Compound, Space group, Case, Method, Result
NbO4Zr, C2/m, "(001) surface plane, outermost layer O, subsurface NbO2, from the bulk band edges", r2SCAN, surface ionization potential 3.09 eV
InNb2Rh2, P4/mbm, -, r2SCAN, "CIELAB lightness L* 80; CIELAB a* (+ red, − green) -1; b* coordinate in CIELAB colour space 3; CIE 1976 a,b chroma 3"